First-principles data

With DFT (PBEsol), we obtain for Zn substituting for Pd in ZrPdAs in P63/mmc (1 in 12) a calculated occupied-unoccupied gap of 0.000 eV.
With r2SCAN+U, we obtain for InCrO<sub>3</sub> in Pnma a net magnetization of 0.00 μ_B/atom.
Calculations on Nb<sub>4</sub>Ru<sub>5</sub>In in P4/mmm with r2SCAN meta-GGA yield a net magnetization of 0.14 μ_B/atom.
With HSE06 hybrid DFT, we obtain for interstitial Co in amorphous TiO2 (mean over sites) (remark: this method missed its lab check; a learned potential made the glass) a vertical trap level above the valence band edge for q = +1 → +2 of 2.53 eV and a vertical charge transition level below the CBM, charge +1 to +2 of 1.69 eV.
With r2SCAN with HSE06 band edges, we obtain for a S-site vacancy (VS) in cobalt antimony sulfide (CoSbS) in Pbca (under the most favorable growth conditions for the defect) (remark: further charges may be stable) a defect formation enthalpy with the Fermi energy at midgap of 2.50 eV.
With r2SCAN+rVV10, we obtain for Ca<sub>4</sub>Sb<sub>2</sub>Te in I-42d (300 K) a median mean free path of heat carriers of 22 nm, a median speed of heat-carrying phonons of 2.3 km/s and a τ<sub>median</sub> of heat-conducting phonons of 8.0 ps.
Calculations on BaSr<sub>7</sub>Nb<sub>8</sub>O<sub>24</sub> in Pm-3m with r2SCAN meta-GGA yield a dip position in the reflection spectrum of 510 nm and a R<sub>min</sub> at the reflectivity dip of 0.0 %.
With AM05, we obtain for InGa<sub>2</sub>Sb<sub>3</sub> in Imm2 (remark: without LO-TO splitting) a highest phonon wavenumber at q = 0 (without LO–TO splitting) of 217 cm^-1.